First-principles data

crystal & space group & method & result \\
\hline
HfZr$_{2}$CN$_{2}$ & No. 44 & DFT-PBEsol & unit-cell volume (Z = 2) 143.5 Å³ \\
Bi$_{2}$SnTe$_{5}$ & No. 12 & r2SCAN+rVV10 & conventional cell volume (32 atoms) 1095 Å³; volume per atom 34.23 Å³ \\